DFT-r2SCAN gives CsCl-type ScAl a phonon-limited resistivity at 300 K of 14.8 μΩ cm.
r2SCAN, of the electrons alone, at long wavelengths gives Li3Ba2F7 in P-421m a refractive index of 1.449 and a birefringence of 0.029.